First-principles data

r²SCAN run on monoclinic Ca2Rb2Si3O9 (space group #7) finished: strongest infrared line = 936 cm-1, strongest infrared line's intensity = 1096 km/mol, total infrared intensity = 9592 km/mol, highest polar longitudinal frequency = 1089 cm-1
r2SCAN+rVV10 and r2SCAN run on tetragonal Zn2TeSe (space group #115) finished: strongest infrared line = 196 cm-1, strongest infrared line's intensity = 230 km/mol, total infrared intensity = 635 km/mol, highest polar longitudinal frequency = 229 cm-1
r2SCAN+rVV10 and r2SCAN run on tetragonal VTaAg6Se8 (space group #115) finished: strongest infrared line = 249 cm-1, strongest infrared line's intensity = 150 km/mol, total infrared intensity = 492 km/mol, highest polar longitudinal frequency = 314 cm-1
r2SCAN+U and HSE06 run on monoclinic SrFe2P2O8 (space group #14) finished: strongest infrared line = 1024 cm-1, strongest infrared line's intensity = 1034 km/mol, total infrared intensity = 8359 km/mol, highest polar longitudinal frequency = 1162 cm-1
r2SCAN+rVV10 and r2SCAN run on monoclinic CaSr2BaSe4 (space group #10) finished: strongest infrared line = 133 cm-1, strongest infrared line's intensity = 322 km/mol, total infrared intensity = 1780 km/mol, highest polar longitudinal frequency = 219 cm-1
r2SCAN+rVV10 and r2SCAN run on trigonal Bi4Mg5Ba (space group #164) finished: strongest infrared line = 195 cm-1, strongest infrared line's intensity = 1115 km/mol, total infrared intensity = 3456 km/mol, highest polar longitudinal frequency = 242 cm-1
r²SCAN run on orthorhombic Bi2CaO5 (space group #61) finished: strongest infrared line = 385 cm-1, strongest infrared line's intensity = 796 km/mol, total infrared intensity = 6262 km/mol, highest polar longitudinal frequency = 637 cm-1
r2SCAN+rVV10 and r2SCAN run on rock-salt rubidium chloride finished: strongest infrared line = 127 cm-1, strongest infrared line's intensity = 153 km/mol, total infrared intensity = 153 km/mol, highest polar longitudinal frequency = 179 cm-1 [measured: zone-centre LO phonon 173 cm⁻¹ (NaCl structure, 80 K, inelastic neutron scattering)]
r2SCAN and HSE06 run on trigonal KCoAu3C6N6 (space group #149) finished: strongest infrared line = 2193 cm-1, strongest infrared line's intensity = 892 km/mol, total infrared intensity = 2106 km/mol, highest polar longitudinal frequency = 2213 cm-1
r²SCAN run on orthorhombic Tm2CaS4 (space group #62) finished: strongest infrared line = 200 cm-1, strongest infrared line's intensity = 942 km/mol, total infrared intensity = 3366 km/mol, highest polar longitudinal frequency = 343 cm-1
r²SCAN run on hexagonal LaTeF (space group #187) finished: strongest infrared line = 251 cm-1, strongest infrared line's intensity = 588 km/mol, total infrared intensity = 1128 km/mol, highest polar longitudinal frequency = 312 cm-1
r2SCAN+rVV10 and r2SCAN run on rhombohedral platinum diselenide (PtSe2) (space group #166) finished: strongest infrared line = 222 cm-1, strongest infrared line's intensity = 136 km/mol, total infrared intensity = 136 km/mol, highest polar longitudinal frequency = 231 cm-1
r²SCAN run on orthorhombic aluminum niobate (AlNbO4) (space group #30) finished: strongest infrared line = 479 cm-1, strongest infrared line's intensity = 1359 km/mol, total infrared intensity = 7816 km/mol, highest polar longitudinal frequency = 912 cm-1
r²SCAN run on tetragonal Pd4TiZr2Sb4 (space group #121) finished: strongest infrared line = 212 cm-1, strongest infrared line's intensity = 724 km/mol, total infrared intensity = 1937 km/mol, highest polar longitudinal frequency = 238 cm-1
r²SCAN run on α-quartz beryllium fluoride (space group #152) finished: strongest infrared line = 764 cm-1, strongest infrared line's intensity = 792 km/mol, total infrared intensity = 1435 km/mol, highest polar longitudinal frequency = 995 cm-1
r²SCAN run on rhombohedral sodium hexanitrorhodate(III) (Na3Rh(NO2)6) (space group #166) finished: strongest infrared line = 1462 cm-1, strongest infrared line's intensity = 3652 km/mol, total infrared intensity = 8959 km/mol, highest polar longitudinal frequency = 1538 cm-1